Calculated properties

Q: What does HSE06 give for Ba3 O2 S4 Sr3 (Cm, #8)?
A: The unit cell volume is 632.4 Å³, the number of formula units Z is 2 and the volume per atom is 26.35 Å³.